Q: What does self-consistent phonons (a learned potential corrected by r2SCAN, on DFT's structure as the potential relaxed it when warm) give for rhombohedral Ba₃BiCsSn [R3m] (temperature: 600)?
A: The lowest static phonon frequency in the supercell at 600 K (SCPH, r2SCAN-corrected potential) is 18 cm-1, the lowest cell-doubling ω_static (SCPH, 600 K, r2SCAN-corrected MLP) is 18 cm-1, the static ω(Γ) of the lowest optical branch at T = 600 K (SCPH, ML potential corrected to r2SCAN) is 33 cm-1, the lowest optical ω_static(Γ), if polar (SCPH, 600 K, r2SCAN-corrected MLP) is 33 cm-1, the vibrational anharmonicity σ at 600 K calculated by SCPH with an r2SCAN-corrected machine-learning force field is 0.38 and the vibrational free energy F_vib at T = 600 K (SCPH, r²SCAN-corrected ML potential) is -301.9 meV/atom.